Calculated properties

* Y7In3N2 in I4/mmm, #139: r2SCAN, harmonic, at constant volume harmonic heat capacity at 298 K by r2SCAN 278 J/(mol K)
* Pt2MoO4 in C2/c: r2SCAN, harmonic, at constant volume harmonic heat capacity at 298 K by r2SCAN 131.6 J/(mol K)
* Hf3N4 in R-3m, #166: r2SCAN, harmonic, at constant volume harmonic heat capacity at 298 K by r2SCAN 130.9 J/(mol K)
* Ti2CN in R-3m, #166: r2SCAN, harmonic, at constant volume harmonic heat capacity at 298 K by r2SCAN 70.4 J/(mol K)
* Na2AlRhO4 in C2/m, #12: r2SCAN, harmonic, at constant volume harmonic heat capacity at 298 K by r2SCAN 148.8 J/(mol K)
* ScInSe2 in R-3m, #166: r2SCAN+rVV10, harmonic, at constant volume harmonic heat capacity at 298 K by r2SCAN 96.0 J/(mol K)
* pyrochlore Y2Ge2O7 in Fd-3m, #227: r2SCAN, harmonic, at constant volume harmonic heat capacity at 298 K by r2SCAN 202 J/(mol K)
* Ga7Al8BiSb16 in P1: r2SCAN, harmonic, at constant volume harmonic heat capacity at 298 K by r2SCAN 746 J/(mol K)
* SrZnO2 in Pnma, #62: r2SCAN, harmonic, at constant volume harmonic heat capacity at 298 K by r2SCAN 84.8 J/(mol K)
* MgZrN2 in I41/amd, #141: r2SCAN, harmonic, at constant volume harmonic heat capacity at 298 K by r2SCAN 76.0 J/(mol K)
* CdBe4Te5 in I-4m2, #119: r2SCAN+rVV10, harmonic, at constant volume harmonic heat capacity at 298 K by r2SCAN 215 J/(mol K)
* η-carbide-type Zr3Zn3O: r2SCAN, harmonic, at constant volume harmonic heat capacity at 298 K by r2SCAN 161.0 J/(mol K)
* Zr5N6 in C2/m, #12: r2SCAN, harmonic, at constant volume harmonic heat capacity at 298 K by r2SCAN 214 J/(mol K)
* V2C in P-3m1, #164: r2SCAN, harmonic, at constant volume harmonic heat capacity at 298 K by r2SCAN 54.0 J/(mol K); vs experiment: V2C (α, Pbcn): heat capacity 55.9 J/(mol K) (298.15 K)
* InAl(BO3)2 in R-3, #148: r2SCAN, harmonic, at constant volume harmonic heat capacity at 298 K by r2SCAN 148 J/(mol K)
* Os4Te3Se5 in P1, #1: r2SCAN+rVV10, harmonic, at constant volume harmonic heat capacity at 298 K by r2SCAN 280 J/(mol K)
* ZnAlON in Pmc21, #26: r2SCAN, harmonic, at constant volume harmonic heat capacity at 298 K by r2SCAN 69.6 J/(mol K)
* HfGeC6 in P63mc, #186: r2SCAN, harmonic, at constant volume harmonic heat capacity at 298 K by r2SCAN 145.6 J/(mol K)
* Ru2GeP in P21/m, #11: r2SCAN, harmonic, at constant volume harmonic heat capacity at 298 K by r2SCAN 89.2 J/(mol K)
* BeAl2SiN4 in Pmn21, #31: r2SCAN, harmonic, at constant volume harmonic heat capacity at 298 K by r2SCAN 111.2 J/(mol K)
* Ba3Hf2O7 in I4/mmm: r2SCAN, harmonic, at constant volume harmonic heat capacity at 298 K by r2SCAN 254 J/(mol K)
* Sc5SiTe4 in I4/m: r2SCAN+rVV10, harmonic, at constant volume harmonic heat capacity at 298 K by r2SCAN 235 J/(mol K)
* BiGaO3 in R3c, #161: r2SCAN, harmonic, at constant volume harmonic heat capacity at 298 K by r2SCAN 101.0 J/(mol K)
* CdAlAsSe in R3m, #160: r2SCAN+rVV10, harmonic, at constant volume harmonic heat capacity at 298 K by r2SCAN 93.6 J/(mol K)